Calculated properties

Ga5 In6 Sn1 in C2/m, no. 12; r2SCAN; zz component of the Sn electric-field-gradient tensor in its principal axis system -11.3 ×10²¹ V/m²; quadrupole asymmetry parameter for tin 0.51